Computed values

According to r2SCAN+rVV10, C38H24Co2N6O10 (space group P-1) has a nitrogen 2p occupation number per atom of 3.5, a barycentre of the filled part of the N 2p band referenced to the valence band edge E_v of -5.56 eV, a hydrogen 1s occupation number per atom of 0.7, a barycentre of the filled part of the H 1s band referenced to the valence band edge E_v of -6.68 eV, a cobalt 3d occupation number per atom of 7.2 and a barycentre of the filled part of the Co 3d band referenced to the valence band edge E_v of -1.85 eV.

At the HSE06 hybrid DFT level, LiC5H3O4N2·H2O (space group P1) shows a high-frequency dielectric constant ε_∞ of 2.63, an index of refraction (n) of 1.62, an optical birefringence of 0.333, a sub-gap reflectivity R of 0.056 and an electronic polarizability of 13.8 Å³ per formula unit.